Computed values

Within hybrid DFT (HSE06), CeKCsS₃ (space group C2/c, No. 15) is found to have a calculated band gap of 2.23 eV.

When SiC (R3m) is measured, the band gap is 2.73 eV (24R). 24R-silicon carbide was studied in LAK, where its calculated band gap equals 2.54 eV.

Within r²SCAN+rVV10, SrAuScTe3 (space group Cmcm) is found to have a calculated band gap of 0.52 eV.

Within r²SCAN+rVV10, Tl2Bi2SnO6 (space group P-3) is found to have a calculated band gap of 1.75 eV.